Computed values

ordered Hf0.2Zr0.8Se2 (C2/m), 2D slab, 1L by r2SCAN+D3(BJ)-ATM → cleavage energy 0.3 J/m2